Calculated properties

Crystal; Symmetry; Theory; Result
PbMgMnCl6; P-31c; r2SCAN+U+rVV10; "energy above hull 21 meV/atom; density 3.67 g/cm³; formation energy with spin-orbit coupling -1.669 eV/atom"
Y2Ti3B2; P6_3/mmc, no. 194; r2SCAN; energy of formation -0.2 eV/atom